Calculated properties

formula  space group  theory  result
orthorhombic In$_{5}$Cu$_{2}$La  #71  DFT (r2SCAN)  shortest Cu–In bond length 2.58 Å; shortest La–Cu bond length 3.46 Å
rhombohedral silver tantalate (AgTaO$_{3}$)  #148  DFT (r2SCAN)  shortest Ta–O bond length 1.92 Å; shortest Ag–O bond length 2.41 Å